Calculations on BaCu3In in I4mm (on the lattice of BaAg3In) with r2SCAN (remark: without LO-TO splitting) yield a top zone-centre optical mode of 129 1/cm.
With r2SCAN, we obtain for Zr2TlC in P63/mmc (remark: without LO-TO splitting) a top zone-centre optical mode of 564 1/cm.
Calculations on monoclinic MgZrZn11 in No. 12 with r2SCAN (remark: metallic, and in good metals electrons carry most of the heat) yield a B/G of 1.59, a longitudinal acoustic velocity of 4.98 km/s, a speed of sound (transverse waves) of 2.91 km/s, an average acoustic velocity of 3.23 km/s, a Debye temp. of 389 K and a minimum lattice thermal conductivity κ_min of 0.99 W m⁻¹ K⁻¹.
Calculations on trigonal CoTeS in No. 156 with r²SCAN+rVV10 yield a 400–700 nm absorption cross section per volume of a sphere in water in the small-particle limit of 17 μm²/μm³ and a 700–1350 nm absorption cross section per volume of a sphere in water in the small-particle limit of 6.9 μm²/μm³.
With r²SCAN+rVV10, we obtain for triclinic AuP10 in No. 2 an energy above hull (E_hull) of 8 meV per atom, a cohesive energy E_c of 3.60 eV atom⁻¹, a ρ of 3.59 g/cm³ and a formation energy E_f calculated with spin–orbit coupling (SOC) of -0.029 eV atom⁻¹.
Calculations on W_Ta in tetragonal Ta9VO25 in No. 82 (site 2a: 0 0 0) with DD-RSH-CAM (remark: further charges may be stable) yield a (1+/0) donor level above the valence band of 3.60 eV and a (1+/0) donor level below the conduction band of 1.69 eV.
With r2SCAN, we obtain for tetragonal Ca2Pd3PtAs4 in No. 115 a Re(ε) at 633 nm of -7.8 and an imaginary dielectric function ε_2(633 nm) of 9.6.
With r²SCAN+rVV10 with HSE06 band edges, we obtain for Bi_P in monoclinic Sr2ZnBiP in No. 11 (at the chemical potential limit most favorable to the defect) an E_f(q = +1, E_F = E_VBM) of 1.44 eV and an E_f(q = 0, E_F = E_VBM) of 0.99 eV.